{"formula": "SnTiO₃", "sg": "P2₁/m", "xc": "optB88-vdW", "remark": "doubtful: it includes the strain energy of another functional's geometry", "ΔE_f [eV/atom]": -2.6}